Q: What does HSE06 hybrid DFT give for the (Zn_Ga + Ga_i) complex in hexagonal GaN (remark: Zn_Ga–Ga_i(0) has rearranged away from the named sites; shallow levels aren't counted)?
A: The lowest stable charge is 0 e.